PBE run on orthorhombic TmCoGe (space group Pnma, orthorhombic) finished: conventional cell volume = 203.6 Å³, number of formula units Z = 4
optB88-vdW run on Ti3Co2Al3 (space group P-62m) finished: conventional cell volume (Z = 1) = 117.0 Å³
r2SCAN run on orthorhombic MoNi2Si3 (space group Pmc2_1, orthorhombic) finished: conventional cell volume = 153.4 Å³, number of formula units Z = 2
r2SCAN run on orthorhombic Ho6Co2Al (space group Immm, orthorhombic) finished: conventional cell volume = 855.0 Å³, number of atoms in the cell = 36